Computed values

Crystal; Symmetry; Functional; Result
LaAuN; P4/nmm, tetragonal; r2SCAN; "volume of the unit cell 110.2 Å³; number of atoms in the cell 6; volume per atom 18.37 Å³"
BaAgSn; P-6m2, hexagonal; LDA; volume of the conventional unit cell (3 atoms) 85.63 Å³
LaYGaIn; F-43m, cubic; LDA; "conventional cell volume 402.0 Å³; number of formula units Z 4"
VWO5; C2/c, monoclinic; r2SCAN; cell volume (Z = 4) 398.1 Å³
ZrTaSe4; C2/m, monoclinic; r2SCAN+rVV10; unit-cell volume (Z = 2) 284.2 Å³
CsKSiF6; F-43m; SevenNet-l3i5 (machine-learned potential); unit cell volume (Z = 4) 665.8 Å³
Ta6Co7 mu phase; -; r2SCAN; "unit-cell volume (hexagonal axes) 534.7 Å³; number of formula units Z 3; volume per atom 13.71 Å³"
CuAgGa2; R3m, rhombohedral; r2SCAN; "unit cell volume (hexagonal axes) 184.3 Å³; number of formula units Z 3"
ZrNbN2; P4/mmm, tetragonal; PBEsol; "cell volume V (4 atoms) 44.25 Å³; volume per atom 11.06 Å³"
Ta4W; R-3m, rhombohedral; r2SCAN+SOC; volume of the conventional unit cell (hexagonal axes, 15 atoms) 263.1 Å³
CsMg2Zn2Bi3; R-3m, rhombohedral; PBEsol; "unit cell volume (hexagonal axes) 754.7 Å³; number of formula units Z 3; volume per atom 31.45 Å³"
TiWN2; P3m1, trigonal; PBEsol; "cell volume V 117.5 Å³; number of formula units Z 3"
Sc3IrRuTl; I4/mmm; PET-OMat-S (machine-learned potential); "cell volume V 454.0 Å³; number of atoms in the cell 24"
LiAsSe2; C2/m; PET-MAD-S 1.6 (machine-learned potential); "unit cell volume 358.7 Å³; number of atoms in the cell 16"
CoNi2Sb8; P-1, triclinic; SevenNet-0 (machine-learned potential); "unit cell volume 245.7 Å³; number of formula units Z 1"
Cs2CuAuC4; P4/mmm, tetragonal; r2SCAN; cell volume V (Z = 1) 232.2 Å³
Sr2CuTaO6; Fm-3m, cubic; r2SCAN; volume of the conventional unit cell (Z = 4) 488.0 Å³
V; Pm-3n; PET-OMAD-S (machine-learned potential); "unit-cell volume 104.9 Å³; number of atoms in the cell 8"
Si3Ge; P-4m2, tetragonal; PBEsol; "conventional cell volume 82.57 Å³; number of formula units Z 1"
zinc-blende HgTe; -; r2SCAN+rVV10; "conventional cell volume (8 atoms) 278.3 Å³; volume per atom 34.79 Å³"
V2Ir; Fd-3m, cubic; PBEsol; unit cell volume (Z = 8) 309.5 Å³
In3GaTe4; Cm; rev-vdW-DF2; "unit cell volume 555.3 Å³; number of formula units Z 2"
LaAg7O12; Im-3, cubic; r2SCAN; "cell volume (40 atoms) 486.2 Å³; volume per atom 12.15 Å³"
Ba2Rh2Si2Bi; I4/mmm, tetragonal; r2SCAN; "unit-cell volume 366.0 Å³; number of atoms in the cell 14"